orthorhombic MnFeCo2Pt4 [Pmm2] by SevenNet-0 (machine-learned potential) -> volume of the unit cell 110.7 Å³, number of atoms in the cell 8
hexagonal VCrPt6 [P-6m2] by PBEsol -> cell volume 115.4 Å³, number of formula units Z 1